First-principles data

crystal  symmetry  theory  conventional cell volume (16 atoms) [Å³]
Ag2ZnGa  Fmmm  PET-MAD-S 1.6 (machine-learned potential)  259.2